Computed values

| Formula | Symmetry | Theory | Result | experiment |
|---|---|---|---|---|
| Pt5Pd6Mn | Cmmm | r2SCAN | energy above hull 26 meV/atom; cohesive energy 4.85 eV/atom; states at Fermi level 1.32 per eV per atom; unenhanced Sommerfeld coefficient 37.3 mJ/(mol K²); density 15.39 g/cm³; formation energy with spin-orbit coupling -0.169 eV/atom | - |
| ZnNi2Ti | P4/mmm | r2SCAN | energy above hull 61 meV/atom; cohesive energy 4.21 eV/atom; states at Fermi level 0.74 per eV per atom; unenhanced Sommerfeld coefficient 7.00 mJ/(mol K²); density 7.66 g/cm³ | - |
| ZnRh6Y5 | Immm | r2SCAN | energy above hull 32 meV/atom; cohesive energy 5.35 eV/atom; states at Fermi level 0.27 per eV per atom; unenhanced Sommerfeld coefficient 7.6 mJ/(mol K²); density 8.31 g/cm³ | - |
| Y3Pt | Cmcm | r2SCAN | energy above hull 37 meV/atom; cohesive energy 5.23 eV/atom; states at Fermi level 1.02 per eV per atom; unenhanced Sommerfeld coefficient 9.68 mJ/(mol K²); density 6.84 g/cm³; formation energy with spin-orbit coupling -0.713 eV/atom | - |
| TiAl14 | P42/mnm | r2SCAN | energy above hull 103 meV/atom; cohesive energy 3.68 eV/atom; states at Fermi level 0.39 per eV per atom; unenhanced Sommerfeld coefficient 13.8 mJ/(mol K²); density 2.90 g/cm³ | - |
| Au2Sb | Cmcm | r2SCAN | energy above hull 71 meV/atom; cohesive energy 3.09 eV/atom; states at Fermi level 0.38 per eV per atom; unenhanced Sommerfeld coefficient 2.70 mJ/(mol K²); density 13.71 g/cm³; formation energy with spin-orbit coupling 0.046 eV/atom | - |
| Ga2CrHf | Pnma | r2SCAN | energy above hull 24 meV/atom; cohesive energy 4.24 eV/atom; states at Fermi level 0.45 per eV per atom; unenhanced Sommerfeld coefficient 4.24 mJ/(mol K²); density 9.38 g/cm³; formation energy with spin-orbit coupling -0.360 eV/atom | - |
| Na3Pt10Si5 | R32 | r2SCAN | energy above hull 0.0 meV/atom; cohesive energy 5.35 eV/atom; states at Fermi level 0.35 per eV per atom; unenhanced Sommerfeld coefficient 14.8 mJ/(mol K²); density 11.77 g/cm³; formation energy with spin-orbit coupling -0.686 eV/atom | - |
| Sc6AsSe3 | P21/m | r2SCAN | energy above hull 88 meV/atom; cohesive energy 4.82 eV/atom; states at Fermi level 0.52 per eV per atom; unenhanced Sommerfeld coefficient 12.2 mJ/(mol K²); density 4.48 g/cm³ | - |
| Rh2Ni3Te8 | C2/m | r2SCAN | energy above hull 77 meV/atom; cohesive energy 3.57 eV/atom; states at Fermi level 0.53 per eV per atom; unenhanced Sommerfeld coefficient 16.4 mJ/(mol K²); density 8.01 g/cm³; formation energy with spin-orbit coupling -0.252 eV/atom | - |
| NiFe2W | P4/mmm | r2SCAN | energy above hull 254 meV/atom; cohesive energy 5.29 eV/atom; states at Fermi level 0.49 per eV per atom; unenhanced Sommerfeld coefficient 4.60 mJ/(mol K²); density 12.4 g/cm³; formation energy with spin-orbit coupling 0.199 eV/atom | - |
| AlMg14La | P-6m2 | r2SCAN | energy above hull 112 meV/atom; cohesive energy 1.93 eV/atom; states at Fermi level 0.48 per eV per atom; unenhanced Sommerfeld coefficient 18.2 mJ/(mol K²); density 2.23 g/cm³ | - |
| Fe3V13 | Amm2 | r2SCAN | energy above hull 23 meV/atom; cohesive energy 4.71 eV/atom; states at Fermi level 0.88 per eV per atom; unenhanced Sommerfeld coefficient 33.0 mJ/(mol K²); density 6.77 g/cm³ | - |
| TaZr14Sc | Amm2 | r2SCAN | energy above hull 93 meV/atom; cohesive energy 5.65 eV/atom; states at Fermi level 1.16 per eV per atom; unenhanced Sommerfeld coefficient 43.5 mJ/(mol K²); density 6.75 g/cm³; formation energy with spin-orbit coupling 0.081 eV/atom | - |
| Ga3Pt4Y2 | Cmce | r2SCAN | energy above hull 6 meV/atom; cohesive energy 5.49 eV/atom; states at Fermi level 0.45 per eV per atom; unenhanced Sommerfeld coefficient 9.54 mJ/(mol K²); density 12.1 g/cm³; formation energy with spin-orbit coupling -1.081 eV/atom | - |
| Pt2ScSi3 | C2/m | r2SCAN | energy above hull 39 meV/atom; cohesive energy 5.74 eV/atom; states at Fermi level 0.39 per eV per atom; unenhanced Sommerfeld coefficient 5.46 mJ/(mol K²); density 8.78 g/cm³; formation energy with spin-orbit coupling -0.830 eV/atom | - |
| Ga3InAu4Sr2 | P-4m2 | r2SCAN | energy above hull 6 meV/atom; cohesive energy 3.45 eV/atom; states at Fermi level 0.41 per eV per atom; unenhanced Sommerfeld coefficient 9.7 mJ/(mol K²); density 9.63 g/cm³; formation energy with spin-orbit coupling -0.651 eV/atom | - |
| CoWV6 | Pm-3 | r2SCAN | energy above hull 85 meV/atom; cohesive energy 5.11 eV/atom; states at Fermi level 1.11 per eV per atom; unenhanced Sommerfeld coefficient 20.96 mJ/(mol K²); density 8.58 g/cm³; formation energy with spin-orbit coupling -0.019 eV/atom | - |
| PtIrW2 | Pmmm | r2SCAN | energy above hull 37 meV/atom; cohesive energy 7.43 eV/atom; states at Fermi level 0.56 per eV per atom; unenhanced Sommerfeld coefficient 5.28 mJ/(mol K²); density 20.79 g/cm³; formation energy with spin-orbit coupling -0.233 eV/atom | - |
| Cu3PS4 | P-43m | r2SCAN | energy above hull 40 meV/atom; cohesive energy 3.69 eV/atom; states at Fermi level 0.019 per eV per atom; unenhanced Sommerfeld coefficient 0.40 mJ/(mol K²); density 4.23 g/cm³ | - |
| YLa4Se5 | I4/mmm | r²SCAN+rVV10 | energy above hull 20 meV/atom; cohesive energy 5.69 eV/atom; states at Fermi level 0.60 per eV per atom; unenhanced Sommerfeld coefficient 14.1 mJ/(mol K²); density 6.33 g/cm³ | - |
| LaOTeSe2 | P4/nmm | r2SCAN | energy above hull 0.0 meV/atom; cohesive energy 4.55 eV/atom; states at Fermi level 0.14 per eV per atom; unenhanced Sommerfeld coefficient 1.70 mJ/(mol K²); density 6.10 g/cm³; formation energy with spin-orbit coupling -1.725 eV/atom | - |
| Ca3IrN3 | P63/m | r2SCAN | energy above hull 48 meV/atom; cohesive energy 4.75 eV/atom; states at Fermi level 0.48 per eV per atom; unenhanced Sommerfeld coefficient 7.84 mJ/(mol K²); density 5.15 g/cm³; formation energy with spin-orbit coupling -0.788 eV/atom | - |
| ZnMo2Hf3 | Cmmm | r2SCAN | energy above hull 81 meV/atom; cohesive energy 5.41 eV/atom; states at Fermi level 0.83 per eV per atom; unenhanced Sommerfeld coefficient 11.70 mJ/(mol K²); density 12.12 g/cm³; formation energy with spin-orbit coupling -0.108 eV/atom | - |
| InPtAu2 | I-4m2 | r2SCAN | energy above hull 89 meV/atom; cohesive energy 3.95 eV/atom; states at Fermi level 0.31 per eV per atom; unenhanced Sommerfeld coefficient 2.92 mJ/(mol K²); density 16.7 g/cm³; formation energy with spin-orbit coupling -0.213 eV/atom | - |
| vanadium dioxide(B) (VO2) | - | r2SCAN | energy above hull 0.0 meV/atom; cohesive energy 6.09 eV/atom; states at Fermi level 0.30 per eV per atom; unenhanced Sommerfeld coefficient 2.10 mJ/(mol K²); density 4.07 g/cm³ | density 4.05 g/cm³ (VO2(B)); VO2 (monoclinic, P21/c): cohesive energy 5.9241 eV per atom (0 K) |
| NbSiP | I4/mmm | r2SCAN | energy above hull 106 meV/atom; cohesive energy 5.46 eV/atom; states at Fermi level 0.38 per eV per atom; unenhanced Sommerfeld coefficient 2.70 mJ/(mol K²); density 5.30 g/cm³ | - |
| AgRbCsF4 | Cmcm | r2SCAN | energy above hull 13 meV/atom; cohesive energy 3.41 eV/atom; states at Fermi level 0.09 per eV per atom; unenhanced Sommerfeld coefficient 1.54 mJ/(mol K²); density 4.78 g/cm³ | - |
| WAl2 | Cmcm | r2SCAN | energy above hull 53 meV/atom; cohesive energy 5.18 eV/atom; states at Fermi level 0.25 per eV per atom; unenhanced Sommerfeld coefficient 1.77 mJ/(mol K²); density 8.77 g/cm³; formation energy with spin-orbit coupling -0.115 eV/atom | - |
| Zn3Cu8 | C2/m | r2SCAN | energy above hull 3 meV/atom; cohesive energy 3.31 eV/atom; states at Fermi level 0.27 per eV per atom; unenhanced Sommerfeld coefficient 7.0 mJ/(mol K²); density 8.89 g/cm³ | - |
| PtLa2O4 | I4/mmm | r2SCAN | energy above hull 78 meV/atom; cohesive energy 6.33 eV/atom; states at Fermi level 0.21 per eV per atom; unenhanced Sommerfeld coefficient 3.50 mJ/(mol K²); density 8.50 g/cm³; formation energy with spin-orbit coupling -2.774 eV/atom | - |
| ZnAgCuMg3Y3 | P-6 | r2SCAN | energy above hull 1 meV/atom; cohesive energy 3.13 eV/atom; states at Fermi level 0.82 per eV per atom; unenhanced Sommerfeld coefficient 17.46 mJ/(mol K²); density 4.72 g/cm³ | - |